crystal  space group  functional  remark  result
orthorhombic HfMnAl  Cmcm, orthorhombic  r2SCAN  -  cell volume (Z = 8) 399.4 Å³; volume per atom 16.64 Å³
cubic Sn5Si3  P-43m, cubic  RPBE  -  cell volume 246.1 Å³; number of formula units Z 1
monoclinic CdZnTe2  Cm, monoclinic  r2SCAN  -  cell volume 507.8 Å³; number of atoms in the cell 16
Al2Co  P4/mmm  EAM (force field)  -  cell volume 50.71 Å³; number of atoms in the cell 3; volume per atom 16.90 Å³
tetragonal BaAgCuGeS4  I-4, tetragonal  r²SCAN+rVV10  -  cell volume (Z = 2) 353.3 Å³; volume per atom 22.08 Å³
orthorhombic In4PSb3  Pmm2, orthorhombic  PBE  -  cell volume (8 atoms) 272.9 Å³; volume per atom 34.11 Å³
cubic Th2Ir6B  Fm-3m, cubic  r2SCAN  -  cell volume (Z = 4) 592.9 Å³
trigonal W3Mo5N8  P-3m1, trigonal  r2SCAN  -  cell volume 161.5 Å³; number of formula units Z 1
HfNbCN  C2  PBEsol  -  cell volume 361.0 Å³; number of formula units Z 8
trigonal Y3Sb2S  P-3m1, trigonal  r2SCAN  -  cell volume (6 atoms) 161.1 Å³; volume per atom 26.85 Å³
L12 CrNi3  -  HSE06  doubtful: the cell isn't fully relaxed  cell volume (Z = 1) 46.06 Å³
monoclinic SnZrBr6  C2/m, monoclinic  LDA  -  cell volume (16 atoms) 488.0 Å³
orthorhombic VNbO4  Cmmm, orthorhombic  PET-OMat-S (machine-learned potential)  -  cell volume 139.5 Å³; number of atoms in the cell 12
elpasolite Cs2NaInF6  -  r2SCAN  -  cell volume 701.2 Å³; number of formula units Z 4
Mo3PtGeSi3  P4mm  PBEsol  -  cell volume (Z = 1) 112.3 Å³
Ga3B3AsSb5  Cm  PET-OMat-S (machine-learned potential)  -  cell volume (24 atoms) 550.4 Å³
tetragonal SrLaGa4  I-4m2, tetragonal  r2SCAN  -  cell volume (12 atoms) 292.7 Å³
wurtzite SiC  -  PBE  -  cell volume (Z = 2) 42.00 Å³
tetragonal ThSn2O4  I4/mmm, tetragonal  r²SCAN+rVV10  -  cell volume 229.0 Å³; number of formula units Z 2
tetragonal ZrS2  P42/nmc, tetragonal  GFN1-xTB (tight binding)  -  cell volume (Z = 2) 125.8 Å³
triclinic Hg5Sn2F12  P-1, triclinic  r²SCAN+rVV10  -  cell volume 315.4 Å³; number of formula units Z 1
trigonal TaW2Mo3C6  P3m1, trigonal  MACE-MPA-0 (machine-learned potential)  -  cell volume 125.9 Å³; number of atoms in the cell 12
monoclinic Cd2Hg3SSeTe3  Cm, monoclinic  Stillinger-Weber (force field)  -  cell volume 612.5 Å³; number of atoms in the cell 20
orthorhombic SrSn  Cmcm, orthorhombic  LAK  -  cell volume (Z = 4) 290.0 Å³